At the r2SCAN level, tetragonal AlZn2SrSi [I4mm] shows a unit cell volume of 198.1 Å³ and a number of atoms in the cell of 10.

According to PBEsol, trigonal InSrGeH [P3m1] has a unit cell volume (Z = 1) of 84.41 Å³ and a volume per atom of 21.10 Å³.

According to PBE+D3(BJ), trigonal MoHfS2Te2 [P3m1] has a unit cell volume (6 atoms) of 134.6 Å³.

At the HSE06 level, orthorhombic Hg2Cu2La [Fmmm] shows a unit cell volume of 429.1 Å³ and a number of formula units Z of 4.

According to r2SCAN, MgHgSi2P4 [I-4] has a unit cell volume of 335.8 Å³ and a number of formula units Z of 2.

At the r2SCAN level, orthorhombic In3Y2Lu3 [Cmcm] shows a unit cell volume (Z = 4) of 888.3 Å³ and a volume per atom of 27.76 Å³.

According to HSE06, monoclinic germanium(IV) oxide [C2/m] has a unit cell volume of 286.2 Å³ and a number of atoms in the cell of 30.

At the r2SCAN level, tetragonal palladium(II) oxide chloride [I4_1/amd] shows a unit cell volume (20 atoms) of 400.8 Å³.